{"formula": "PdRhSr2N", "sg": "P4/mmm", "xc": "r2SCAN", "400–700 nm absorption cross section per volume of a sphere in water in the small-particle limit [μm²/μm³]": 26, "700–1350 nm absorption cross section per volume of a sphere in water in the small-particle limit [μm²/μm³]": 5.7}
{"formula": "Al2Au2La", "sg": "I4/mmm", "xc": "r2SCAN", "La-site Vzz [×10²¹ V/m²]": 9.76, "electric field gradient asymmetry η at the lanthanum nucleus": 0.00, "La quadrupolar coupling constant CQ (absolute value) [MHz]": 48.6, "max. NQR freq. (La) [MHz]": 10.4, "Al-site Vzz [×10²¹ V/m²]": -1.00, "electric field gradient asymmetry η at the aluminum nucleus": 0.00}
{"formula": "SnCeRb2Se4", "sg": "P2/m", "xc": "r2SCAN+rVV10", "formation energy relative to the convex hull [meV per atom]": 54, "atomization energy per atom [eV atom⁻¹]": 3.95, "density [g cm⁻³]": 4.89, "formation energy E_f calculated with spin–orbit coupling (SOC) [eV atom⁻¹]": -1.413}
{"formula": "TaI4", "sg": "C2/m", "xc": "r2SCAN+rVV10", "Ta–I nearest-neighbor distance [Å]": 2.70}
{"formula": "C2H8N4O6Zn", "sg": "P-1", "xc": "r2SCAN+rVV10", "E_form [eV atom⁻¹]": -0.8}
{"formula": "Zr3Mn2Al", "sg": "P4/mmm", "xc": "r2SCAN", "density of electronic states at εF [per eV per atom]": 0.67}
{"formula": "RuMnLaO6", "sg": "P312", "xc": "HSE06", "calculated electronic band gap [eV]": 2.6}
{"formula": "Pt2RhFe2", "sg": "C2/m", "xc": "r2SCAN", "Fe-site Vzz [×10²¹ V/m²]": -2.11, "electric field gradient asymmetry η at the iron nucleus": 0.56, "Rh-site Vzz [×10²¹ V/m²]": -4.09, "electric field gradient asymmetry η at the rhodium nucleus": 0.91}
{"formula": "HgGeBi2", "sg": "I-42d", "xc": "r2SCAN", "atomic volume [Å3/atom]": 35}
{"formula": "C16H14ClNO4", "sg": "P-1", "xc": "r2SCAN", "r2SCAN gap without SOC [eV]": 1.85}
{"formula": "Ag3Li4KCl12", "sg": "Im-3", "xc": "r2SCAN", "Ag magnetic moment [μ_B]": 0.25, "Cl magnetic moment [μ_B]": 0.09}
{"formula": "AgCrTi", "sg": "P4/nmm", "xc": "r2SCAN", "atomic volume [Å3/atom]": 16}
{"formula": "La2ScIr4Si3", "sg": "P-4m2", "xc": "r2SCAN", "position of the reflectivity dip [nm]": 640, "reflectance R(λ_dip) [%]": 40}
{"formula": "K3CuC4N4", "sg": "R3c", "xc": "HSE06", "calculated electronic band gap [eV]": 5.6}
{"formula": "Ti3Cu3La3Sr6O20", "sg": "Cm", "xc": "r2SCAN", "La 5d orbital occupancy per atom": 1.2, "DOS-weighted average of E − E_VBM over occupied La 5d states [eV]": -3.13, "La 4f orbital occupancy per atom": 0.2, "DOS-weighted average of E − E_VBM over occupied La 4f states [eV]": -2.27, "Cu 3d orbital occupancy per atom": 9.1, "DOS-weighted average of E − E_VBM over occupied Cu 3d states [eV]": -3.02}
{"formula": "(010)-oriented Ga20Zn5O2N22 surface", "sg": "Imm2", "xc": "r2SCAN", "surface energy per unit area [J/m²]": 0.9}
{"formula": "Sr2BaS3", "sg": "Immm", "case": "calculated at 300 K", "xc": "r2SCAN+rVV10", "frequency below which phonons contribute 50% of κL in 100 nm grains [1/cm]": 73, "frequency below which phonons contribute 90% of κL in 100 nm grains [1/cm]": 136}
{"formula": "In3RhMgBa", "sg": "Pmma", "xc": "r2SCAN", "Ba 5d partial density of states at the Fermi level per eV per Ba atom": 0.56, "Rh 4d partial density of states at the Fermi level per eV per Rh atom": 0.51, "In 5s partial density of states at the Fermi level per eV per In atom": 0.042, "In 5p partial density of states at the Fermi level per eV per In atom": 0.66}
{"formula": "HgP2", "sg": "P63/mmc", "xc": "r2SCAN+rVV10", "P–P nearest-neighbor distance [Å]": 2.25, "Hg–Hg nearest-neighbor distance [Å]": 3.26}
{"formula": "sodium rhodizonate (NaC3O3)", "xc": "r2SCAN", "electron effective mass along [001] [m0]": 1.8, "electron mass parallel to the a-axis [m0]": 2.4, "electron mass parallel to the b-axis [m0]": 3.4}
{"formula": "Ga6N2SbAs3", "sg": "P1", "xc": "r2SCAN", "E_form [eV atom⁻¹]": -0.3}
{"formula": "BiSb3Te3S3", "sg": "Cm", "case": "conduction electrons", "xc": "HSE06 with spin–orbit coupling", "Seebeck coefficient α for a doping density of 1e+18/cm³ at 600 K [uV/K]": -282, "Seebeck coefficient α for a doping density of 1e+19/cm³ at 600 K [uV/K]": -195, "Seebeck coefficient α for a doping density of 1e+20/cm³ at 600 K [uV/K]": -89}
{"formula": "PtFeMnTi", "sg": "Pmmm", "case": "-1.2% [001] uniaxial strain", "xc": "r2SCAN", "remark": "doubtful", "magnetic moment [μB/atom]": 1.2}
{"formula": "MnZn2SbO6", "sg": "P1", "xc": "r2SCAN+U and HSE06", "remark": "signs depend on the cell's orientation", "piezoelectric stress coefficient e31 [C/m²]": 0.58, "piezoelectric stress coefficient e32 [C/m²]": 0.32, "piezoelectric stress coefficient e33 [C/m²]": -0.55, "piezoelectric stress coefficient e34 [C/m²]": -0.31, "piezoelectric stress coefficient e35 [C/m²]": 0.04, "piezoelectric stress coefficient e36 [C/m²]": -0.05}